## RbIn(SeO<sub>4</sub>)<sub>2</sub> (R-3), 300 K
DFT-r2SCAN results
third-order anharmonic force in classically sampled thermal configurations as a percent of the harmonic force: 16